First-principles data

1. a-Al0.6Si0.4O1.7/GaN gate stack: r²SCAN with hybrid band edges (remark: a learned potential made the glass) hole barrier 1.61 eV
2. Rh3Au on amorphous SiO2: r²SCAN with HSE06 band edges (remark: a learned potential made the glass; doubtful) hole barrier 4.46 eV
3. crystalline Pd3Ir on top of a-HfSiO4: r²SCAN with HSE06 band edges (remark: a learned potential made the glass; doubtful) hole barrier 3.573 eV
4. Rh3Ti on top of a-Al2O3: r²SCAN with HSE06 band edges (remark: a learned potential made the glass; doubtful) hole barrier 3.917 eV
5. Pt3W on top of a-HfO2: r²SCAN with HSE06 band edges (remark: a learned potential made the glass; doubtful) hole barrier 3.26 eV
6. crystalline MoW on top of a-HfSiO4, interfacial oxygen 7 nm⁻²: r²SCAN with HSE06 band edges (remark: a learned potential made the glass; doubtful) hole barrier 3.635 eV
7. Pt3Ir on top of a-Al2O3: r²SCAN with HSE06 band edges (remark: a learned potential made the glass; doubtful) hole barrier 3.03 eV
8. Ba3Sr on top of a-HfO2: r²SCAN with HSE06 band edges (remark: a learned potential made the glass; doubtful) hole barrier 4.54 eV
9. CoW on amorphous SiO2: r²SCAN with HSE06 band edges (remark: a learned potential made the glass; doubtful) hole barrier 4.869 eV
10. Ba3Cd on top of a-ZrO2: r²SCAN with HSE06 band edges (remark: a learned potential made the glass; doubtful) hole barrier 4.375 eV
11. tetragonal Zr2Ni (211)/rhombohedral TlBiS2 (0001) Schottky contact: r²SCAN+rVV10 with HSE06 band edges (remark: this method failed a lab check: a barrier's change between two metals on one substrate) hole barrier 0.511 eV
12. a-Si0.8Ta0.2O1.28N0.55/GaN gate stack: r²SCAN with hybrid band edges (remark: a learned potential made the glass) hole barrier 0.862 eV
13. Cmce Ga(001) on C2/c Bi2Se3O10(110): r²SCAN+rVV10 with HSE06 band edges (remark: this method failed a lab check: a barrier's change between two metals on one substrate) hole barrier 3.57 eV
14. crystalline PtW on amorphous ZrO2 with 2 O/nm² between them: r²SCAN with HSE06 band edges (remark: a learned potential made the glass; doubtful) hole barrier 3.258 eV
15. PtSn on top of a-SiO2: r²SCAN with HSE06 band edges (remark: a learned potential made the glass; doubtful) hole barrier 4.763 eV
16. crystalline Zr3ScN4 on amorphous Al2O3: r²SCAN with HSE06 band edges (remark: a learned potential made the glass; doubtful) hole barrier 5.166 eV
17. crystalline W3TaN4 on top of a-HfO2, interfacial oxygen 4.5 nm⁻²: r²SCAN with HSE06 band edges (remark: a learned potential made the glass; doubtful) hole barrier 3.39 eV
18. Pt3Si on amorphous Al2O3: r²SCAN with HSE06 band edges (remark: a learned potential made the glass; doubtful) hole barrier 3.316 eV
19. Mg3Ca on top of a-HfO2: r²SCAN with HSE06 band edges (remark: a learned potential made the glass; doubtful) hole barrier 4.60 eV
20. tetragonal NbP (001)/cubic PbTe (100) Schottky contact: r²SCAN+rVV10 with HSE06 band edges (remark: this method failed a lab check: a barrier's change between two metals on one substrate) hole barrier 0.22 eV
21. bcc Nb (110)/orthorhombic PdSe2 (001) Schottky contact: r²SCAN+rVV10 with HSE06 band edges (remark: this method failed a lab check: a barrier's change between two metals on one substrate) hole barrier 0.24 eV
22. TiW on top of a-Al2O3: r²SCAN with HSE06 band edges (remark: a learned potential made the glass; doubtful) hole barrier 4.65 eV
23. crystalline Ta3YN4 on top of a-HfO2, interfacial oxygen 2 nm⁻²: r²SCAN with HSE06 band edges (remark: a learned potential made the glass; doubtful) hole barrier 4.181 eV
24. crystalline NbYC2 on top of a-HfO2, interfacial oxygen 2 nm⁻²: r²SCAN with HSE06 band edges (remark: a learned potential made the glass; doubtful) hole barrier 4.517 eV